Simulation summary

Sr2Ta3O9 [P4/mbm]
functional: r²SCAN
total magnetic moment: 0.00 μB per formula unit

NiPd2O2(SeO4) [C2/c]
functional: r²SCAN+U
total magnetic moment: 0.00 μB per formula unit

CoCd2 [Fddd]
functional: BEEF-vdW
remark: another spin order may be lower
total magnetic moment: 1.12 μB per formula unit

LaFeIrGa2 [I-4m2]
functional: MS-PBEl
remark: another spin order may be lower
total magnetic moment: 2.37 μB per formula unit

Co5PdGe2Si [Amm2]
functional: r²SCAN
remark: another spin order may be lower
total magnetic moment: 5.37 μB per formula unit

PuNi3-type GdFe3 [R-3m]
functional: r²SCAN
total magnetic moment: 0.62 μB per formula unit

C14H10Br2CuN4 [P21/c]
functional: r²SCAN+rVV10
total magnetic moment: 0.00 μB per formula unit

O3-NaScO2 [R-3m]
functional: HSE
total magnetic moment: 0.00 μB per formula unit

KMn3O6 [Cm]
functional: r²SCAN+U
total magnetic moment: 0.00 μB per formula unit

KTcO3 [Pm-3m]
functional: r²SCAN
total magnetic moment: 0.00 μB per formula unit

rock-salt YSb
functional: GGA-PBE
total magnetic moment: 0.00 μB per formula unit

EuTl3 [C2/m]
functional: r²SCAN
total magnetic moment: 0.00 μB per formula unit

Co3AuSb12 [R-3]
functional: r²SCAN+rVV10
total magnetic moment: 0.99 μB per formula unit

Nb2Rh6B [Fm-3m]
functional: r²SCAN
total magnetic moment: 0.00 μB per formula unit

Ni2BeSi2 [P-3m1]
functional: GGA-PBE
total magnetic moment: 0.00 μB per formula unit

ZnGa2SiAs4 [I-42m]
functional: r²SCAN+rVV10
total magnetic moment: 0.00 μB per formula unit